Calculated properties

When FeCoP2 in Pmn21 is calculated with r2SCAN, the hyperbolic bandwidth is 0.02 eV and the average interband contribution to Im(ε) in the 800–2500 nm range is 13. When tetragonal NiPdCuGa in I-4m2 is calculated with r2SCAN, the hyperbolic bandwidth is 0.00 eV and the average interband contribution to Im(ε) in the 800–2500 nm range is 18. We ran r2SCAN on orthorhombic Ta6Nb5Rh in Immm and found that its hyperbolic bandwidth is 0.00 eV and its average interband contribution to Im(ε) in the 800–2500 nm range is 43. We ran r2SCAN on rhombohedral ordered Mg1.5Zn3.5Al in R-3m and found that its hyperbolic bandwidth is 0.00 eV and its average interband contribution to Im(ε) in the 800–2500 nm range is 84. When FeNi6Zn2 in P-62m is calculated with r2SCAN, the hyperbolic bandwidth is 0.00 eV and the average interband contribution to Im(ε) in the 800–2500 nm range is 41. We ran r2SCAN on orthorhombic Cu2PdTe4 in Imma and found that its hyperbolic bandwidth is 0.00 eV and its average interband contribution to Im(ε) in the 800–2500 nm range is 38. When tetragonal Ba2AuAl4Si3 in P-4m2 is calculated with r2SCAN, the hyperbolic bandwidth is 0.18 eV and the average interband contribution to Im(ε) in the 800–2500 nm range is 32. When tetragonal Mg4PtAu3 in P4/mmm is calculated with r2SCAN, the hyperbolic bandwidth is 0.00 eV and the average interband contribution to Im(ε) in the 800–2500 nm range is 41. We ran r2SCAN on tetragonal Sc2RuIn2 in I4/mmm and found that its hyperbolic bandwidth is 0.00 eV and its average interband contribution to Im(ε) in the 800–2500 nm range is 41. When tetragonal LaY3B24 in P4/mmm is calculated with r2SCAN, the hyperbolic bandwidth is 0.00 eV and the average interband contribution to Im(ε) in the 800–2500 nm range is 2.1. We ran r2SCAN on orthorhombic Sr5Au6 in Cmmm and found that its hyperbolic bandwidth is 0.00 eV and its average interband contribution to Im(ε) in the 800–2500 nm range is 22. When Ca2Y2Rh3 in R-3m is calculated with r2SCAN, the hyperbolic bandwidth is 0.00 eV and the average interband contribution to Im(ε) in the 800–2500 nm range is 46. We ran r2SCAN on rhombohedral LaMg6Ag in R-3m and found that its hyperbolic bandwidth is 0.00 eV and its average interband contribution to Im(ε) in the 800–2500 nm range is 44. When tetragonal Ca2Pt4GeAs3 in P-4m2 is calculated with r2SCAN, the hyperbolic bandwidth is 0.00 eV and the average interband contribution to Im(ε) in the 800–2500 nm range is 29. When tetragonal Pd2MnIn in P4/mmm is calculated with r2SCAN, the hyperbolic bandwidth is 0.00 eV and the average interband contribution to Im(ε) in the 800–2500 nm range is 27. We ran r2SCAN on tetragonal SrPd2Ge2 in P4/nmm and found that its hyperbolic bandwidth is 0.00 eV and its average interband contribution to Im(ε) in the 800–2500 nm range is 38. We ran r2SCAN on tetragonal Na2MgPdH6 in P4/mmm and found that its hyperbolic bandwidth is 2.27 eV and its average interband contribution to Im(ε) in the 800–2500 nm range is 3.6. We ran r2SCAN on tetragonal La2SnO2 in I4/mmm and found that its hyperbolic bandwidth is 1.64 eV and its average interband contribution to Im(ε) in the 800–2500 nm range is 1.0. We ran r2SCAN on La2MgAl2 in P4/mbm and found that its hyperbolic bandwidth is 0.00 eV and its average interband contribution to Im(ε) in the 800–2500 nm range is 34. When LaY2In2 in Cmcm is calculated with r2SCAN, the hyperbolic bandwidth is 0.00 eV and the average interband contribution to Im(ε) in the 800–2500 nm range is 35. We ran r2SCAN on tetragonal SrIrPdSn2 in P4/nmm and found that its hyperbolic bandwidth is 0.00 eV and its average interband contribution to Im(ε) in the 800–2500 nm range is 38. When BaPtBi2 in Cmcm is calculated with r2SCAN+rVV10, the hyperbolic bandwidth is 0.00 eV and the average interband contribution to Im(ε) in the 800–2500 nm range is 27. When monoclinic LaY3Pd4 in Pm is calculated with r2SCAN, the hyperbolic bandwidth is 0.00 eV and the average interband contribution to Im(ε) in the 800–2500 nm range is 35. When orthorhombic La5RhAu2 in Pbam is calculated with r2SCAN, the hyperbolic bandwidth is 0.00 eV and the average interband contribution to Im(ε) in the 800–2500 nm range is 47. We ran r2SCAN on tetragonal SrPd2GaAl in P4/nmm and found that its hyperbolic bandwidth is 0.00 eV and its average interband contribution to Im(ε) in the 800–2500 nm range is 44. When hexagonal NbCo3B2 in P6/mmm is calculated with r2SCAN, the hyperbolic bandwidth is 0.00 eV and the average interband contribution to Im(ε) in the 800–2500 nm range is 40. We ran r2SCAN on tetragonal Ca3LaGa4 in P4/mmm and found that its hyperbolic bandwidth is 0.00 eV and its average interband contribution to Im(ε) in the 800–2500 nm range is 23. When monoclinic TiPd8Cu2 in C2/m is calculated with r2SCAN, the hyperbolic bandwidth is 0.00 eV and the average interband contribution to Im(ε) in the 800–2500 nm range is 63. When tetragonal La2FeAuC in P4/mmm is calculated with r2SCAN, the hyperbolic bandwidth is 0.00 eV and the average interband contribution to Im(ε) in the 800–2500 nm range is 26. We ran r2SCAN on orthorhombic MgAg4 in Immm and found that its hyperbolic bandwidth is 0.00 eV and its average interband contribution to Im(ε) in the 800–2500 nm range is 23. When orthorhombic Cu5AuZn7 in Imm2 is calculated with r2SCAN, the hyperbolic bandwidth is 0.00 eV and the average interband contribution to Im(ε) in the 800–2500 nm range is 47. When tetragonal BaAu2ZnIn in I-4m2 is calculated with r2SCAN, the hyperbolic bandwidth is 0.00 eV and the average interband contribution to Im(ε) in the 800–2500 nm range is 29.